Computed values

## AgPdZrMg in F-43m, at the lattice parameters of MgZrPdZn
PBEsol results
elastic stiffness constant C44: 53.90 GPa
Poisson's ratio (Hill): 0.378
aggregate compressional wave velocity VP: 4.936 km s⁻¹
shear sound speed (polycrystalline): 2.189 km s⁻¹
elastic-constant Debye temperature TD: 286.3 K

## CuTl₃Br₉ in Cc
r2SCAN+U+rVV10 results
energy above the ground-state hull: 58 meV atom⁻¹
ρ_calc: 5.46 g/cm^3
SOC-corrected formation energy: -0.532 eV/atom

## cubic Cu(100)/cubic Al(100) interface
r2SCAN+rVV10 results
interface separation energy: 3.21 J/m2
minimum distance across the interface d_min: 2.41 Å
ΔΦ (film relative to the substrate): 0.28 eV

## enargite-type copper selenophosphate
r2SCAN+SOC results
remark: The undoped crystal's own electrons and holes change the coefficient by 10 μV/K or more up to 10¹⁹ per cm³ at 600 K and up to 10²⁰ at 900 K, and the second set's often at heavier doping and lower temperature too. Those values, of which some even have their sign reversed, hang on the gap, and on giving electrons and holes the same relaxation time. r2SCAN usually makes a gap too narrow. HSE06 gives these bands a gap of 1.02 eV
Seebeck coefficient S (undoped, DOS scattering, 300 K): -519 uV/K
Seebeck coefficient S (undoped, DOS scattering, 600 K): -262 uV/K
Seebeck coefficient S (undoped, DOS scattering, 900 K): -174 uV/K

## GaCo₃ in P4/mmm
r2SCAN results
magnetic polarization (J = μ_0M) from r2SCAN: 1.25 T

## SnHf₃O₈ (-112) surface in P-1
r2SCAN results
surface ionization potential (IP): 6.8 eV

## Ge/Si0.875Sn0.125 on Ge(001)
HSE06+SOC results
electron barrier from the first layer into the second layer: -0.484 eV
theoretical bandgap of the first layer: 0.716 eV

## HfS₃ (hafnium trisulphide) in P2₁/m, phosphorus atom occupying a sulfur lattice site (P_S), Wyckoff position 2e at (0.03, 0.25, 0.83)
DD-RSH-CAM results
charge-state transition level (2+/3+) referenced to the VBM: 0.53 eV
charge-state transition level (2+/3+) under the CBM: 1.72 eV
charge-state transition level (+/2+) referenced to the VBM: 0.57 eV
charge-state transition level (+/2+) under the CBM: 1.68 eV
charge-state transition level (0/+) referenced to the VBM: 1.32 eV
charge-state transition level (0/+) under the CBM: 0.93 eV

## Ti5TaN6 in C2/m, dilute Se solute
r2SCAN results
solution energy of Se on the N site: 2.93 eV
N-site substitutional solution enthalpy of Se at solute saturation: 4.24 eV
relaxation volume of Se on the N site: 15.5 Å^3

## Al₃Cu₂Zr₂ in Cmcm
r2SCAN results
CIELAB lightness: 75
CIELAB red-green coordinate a*: 2
b* coordinate in CIELAB colour space: 2
C*: 3

## Ti₃YO₆ in Ia-3
r2SCAN+U results
maximum magnetic moment on an individual atom: 0.69 Bohr magnetons
μ0M: 0.00 T
min(E_non-FM) − EFM: -25 meV per magnetic atom

## A15 RhNb₃
PBEsol results
E_form: -0.3 eV/atom

## CoPt6Sn in P4/mmm, -1% biaxial strain in the (001) plane
N12 results
average DOS within approximately ±0.2 eV of the Fermi level: 1.115 states/eV per atom
spin polarization near the Fermi level: -30.94 %
highest spin moment of any atom: 1.983 Bohr magnetons
strain energy: 2.207 meV atom⁻¹
average in-plane stress (tensile positive): -2.417 GPa

## O₆₀Y₄₀ glass, interstitial magnesium (Mgᵢ), averaged over sites
HSE06 results
remark: this method missed its lab check; a learned potential made the glass; only 2 of 6 sites gave a value
vertical (Franck–Condon) +1 → +2 transition level above the VBM: 3.06 eV
vertical defect level below Ec, charge state +1 to +2: 2.13 eV

## half-Heusler CoHfAs
r2SCAN results
single-axis rms displacement u_rms (Hf, 0 K): 0.028 Å
single-axis rms displacement u_rms (Co, 0 K): 0.037 Å
single-axis rms displacement u_rms (As, 0 K): 0.035 Å

## VCaCsO₄ in P2₁/m
r2SCAN results
absolute value of eQV_zz/h at the calcium nucleus: 1.50 MHz
Ca NQR frequency ν_NQR (highest line): 0.308 MHz
principal component of the electric field gradient at the vanadium site: -3.65 ×10²¹ V/m²
asymmetry parameter of the electric field gradient at V: 0.19
absolute value of eQV_zz/h at the vanadium nucleus: 4.59 MHz
V NQR frequency ν_NQR (highest line): 0.981 MHz

## Ag₄Mg₈Y in I4/mmm
r2SCAN results
ε2^inter(0.5 eV): 145
ε2^inter(0.75 eV): 58
ε2^inter(1 eV): 32
ε2^inter(1.25 eV): 19
ε2^inter(1.5 eV): 12
ε2^inter(2 eV): 11

## KTaO₃/Ca₀.₅Pb₀.₅SnO₃ heterojunction, (001) orientation, at the in-plane lattice constant of Sr₀.₅Pb₀.₅SnO₃
a dielectric-dependent hybrid+SOC results
remark: this method failed a lab check: barrier for electrons
electron barrier from the first layer into the second layer: 0.187 eV

## GaNaSiO₄ in I-4
PBEsol results
cell volume per atom: 14 Å³ per atom

## AlCu₆O₈Cl in R-3m
r2SCAN results
Cu–O nearest-neighbor distance: 1.79 Å
Al–O nearest-neighbor distance: 2.01 Å
Cu–Cl nearest-neighbor distance: 3.08 Å

## InCdPS in R3m
r2SCAN+rVV10 results
energy above the ground-state hull: 12 meV atom⁻¹
E_coh: 3.21 eV/atom
ρ_calc: 4.76 g/cm^3

## Y5RuPd4 in P4/mmm
r2SCAN results
bare intraband plasma frequency ħω_p: 5.03 eV
minimum unscreened ħω_p over polarizations: 4.97 eV
first (lowest) plasmon energy: 11.26 eV
plasmonic figure of merit −ε′/ε″ at 633 nm: 0.55
solar absorptance of an opaque sample: 39 %
visible light transmission (VLT) through a 10 nm film: 41 %

## In₂TeO₆ (indium tellurate) in P321, electron transport
HSE06+SOC results
thermopower S with 1e+18 carriers/cm³ at room temperature: -317 uV/K
thermopower S with 1e+19 carriers/cm³ at room temperature: -138 uV/K
thermopower S with 1e+20 carriers/cm³ at room temperature: -36 uV/K

## Pt₄Ca₂Ge₃P in P-4m2
r2SCAN results
DOS at the Fermi level: 0.43 per eV per atom